PrBi (P4/mmm) / r²SCAN+rVV10 / worst-axis ρ_0λ 50.0 ×10⁻¹⁶ Ω m²
Y2NiAu (P21/m) / r2SCAN / N(E_F) 0.61 per eV per atom
C17H15PO4 (P1) / HSE06+D3(BJ) (remark: doubtful) / CBM effective mass 3.01 m0
Mn3Pt7 (C2/m), -1% uniaxial strain along [010] / PBEsol / density of states N(E) averaged over approximately E_F ± 0.2 eV 0.859 states/eV per atom / spin polarization ratio near the Fermi energy 36.13 % / highest spin magnetic moment among all atomic sites 3.703 μ_B / ΔE vs. the undeformed cell 0.726 meV per atom / uniaxial stress (tension positive) -1.626 GPa